Crystal & Space group & Theory & Result \\
\hline
GaZn2Rh4V & P4/mmm & r2SCAN & Rh–Zn nearest-neighbor distance 2.58 Å; V–Rh nearest-neighbor distance 2.58 Å; Rh–Ga nearest-neighbor distance 2.59 Å \\
Sr3BN3 & P4/mmm & r2SCAN & volume 17.5 A^3/atom \\